First-principles data

compound; space group; method; result
Au3Cu; P6_3/mmc; r²SCAN; "cell volume 129.2 Å³; number of atoms in the cell 8; volume per atom 16.15 Å³"
LaPd4Pt; Cmmm; HSE; "volume of the unit cell (Z = 2) 221.6 Å³; volume per atom 18.47 Å³"
Sr2BeN2; C2/m; r²SCAN; "volume of the unit cell 355.2 Å³; number of atoms in the cell 20; volume per atom 17.76 Å³"
Cs2HgBr3Cl; Cm; HSE; volume of the conventional unit cell (Z = 2) 558.4 Å³
Nb3AsP2; Fdd2; GGA-PBEsol; unit cell volume (48 atoms) 771.8 Å³
Sc6OsO12; R-3; r²SCAN; "unit-cell volume (hexagonal axes) 644.7 Å³; number of atoms in the cell 57"
Zr2Ag; I4/mmm; MACE-MPA-0 (machine-learned potential); "cell volume V 128.9 Å³; number of formula units Z 2"
NbWTi2C4; R3m; r²SCAN; "volume of the conventional unit cell (hexagonal axes) 251.2 Å³; number of atoms in the cell 24"
Hf2Ir2Co2InPb; P-4m2; GGA-PBEsol; "volume of the unit cell (Z = 1) 129.9 Å³; volume per atom 16.24 Å³"
Mg2Pt; P6_222; MACE-MPA-0 (machine-learned potential); "unit cell volume 344.5 Å³; number of atoms in the cell 18"
rubidium tetrachlorocuprate(II) (Rb2CuCl4); Cmce; r²SCANh; "unit cell volume 801.9 Å³; number of formula units Z 4; volume per atom 28.64 Å³"
RuAl2; I4/mmm; GGA-PBEsol; "volume of the conventional unit cell 82.07 Å³; number of formula units Z 2"
CsAuICl2; Fmmm; GGA-PBE; "conventional cell volume 1514 Å³; number of formula units Z 8; volume per atom 37.84 Å³"
HfTiZr2O8; C2; r²SCAN+D3(BJ); "unit-cell volume 318.7 Å³; number of formula units Z 2"
NbMo2O8; Cm; r²SCAN+rVV10; "unit-cell volume 300.3 Å³; number of atoms in the cell 22"
ZrSi2N4; P2_1; r²SCAN; "cell volume 309.4 Å³; number of atoms in the cell 28"